DFT results

Pt2AuSi4 in R-3m by r2SCAN → N(EF) 0.23 per eV per atom
Mn2Pt4Zn3 in C2/m by r2SCAN → N(EF) 0.28 per eV per atom
Ni8RhTe8 in Fm-3m by r2SCAN → N(EF) 0.87 per eV per atom
ZrTi4Te8 in R-3m by r2SCAN+rVV10 → N(EF) 0.44 per eV per atom
K2LaPaSe4 in P2/m by r2SCAN+rVV10 → N(EF) 0.34 per eV per atom
IrS2 in P-1 by r2SCAN+rVV10 → N(EF) 0.023 per eV per atom
La2WC2 in P42/mnm by r2SCAN → N(EF) 0.60 per eV per atom
Ca2Ag6Al3 in R-3c by r2SCAN → N(EF) 0.40 per eV per atom
YbPdAs in P-62m by r2SCAN → N(EF) 1.82 per eV per atom
NdPd2Ge in Pnma by r2SCAN → N(EF) 0.40 per eV per atom
La4NiFe3O12 in P-1 by r2SCAN+U → N(EF) 0.068 per eV per atom
RbLi4Ag3F12 in Im-3 by r2SCAN → N(EF) 0.76 per eV per atom
Hf3NbC2As2 in P3m1 by r2SCAN → N(EF) 0.43 per eV per atom
MnZn2 in P6/mmm by r2SCAN → N(EF) 0.30 per eV per atom
Ag3SiF8 in C222 by r2SCAN → N(EF) 0.40 per eV per atom
PtCu2Sn8 in C2/m by r2SCAN → N(EF) 0.31 per eV per atom
Ba2Sr4Bi3F2 in I4/mmm by r2SCAN+rVV10 → N(EF) 0.46 per eV per atom
SrLa2Ir in R-3m by r2SCAN → N(EF) 0.79 per eV per atom
Y2MnNi2 in Immm by r2SCAN → N(EF) 0.78 per eV per atom
BaLaMnSe4 in Cmcm by r2SCAN+rVV10 → N(EF) 0.15 per eV per atom
NbVW in Cmme by r2SCAN → N(EF) 0.93 per eV per atom
Y3MgAl2 in P-3m1 by r2SCAN → N(EF) 0.49 per eV per atom
WNi12Ge3 in P4/mmm by r2SCAN → N(EF) 0.58 per eV per atom
Mg2Au8Ge in Immm by r2SCAN → N(EF) 0.29 per eV per atom
Sc4PdGa12 in Im-3m by r2SCAN → N(EF) 0.21 per eV per atom
CrAu6Ga in Fmmm by r2SCAN → N(EF) 0.34 per eV per atom
BaCa2Si2 in P2_1/m by r2SCAN → N(EF) 0.27 per eV per atom
Sr2CaRh4As3 in P-4m2 by r2SCAN → N(EF) 0.40 per eV per atom
MgPd5As in P4/mmm by r2SCAN → N(EF) 0.26 per eV per atom
HfTi3P in Pnma by r2SCAN → N(EF) 0.78 per eV per atom
Au12Zn3Al in P4/mmm by r2SCAN → N(EF) 0.32 per eV per atom
YMg5Rh6 in Cmmm by r2SCAN → N(EF) 0.44 per eV per atom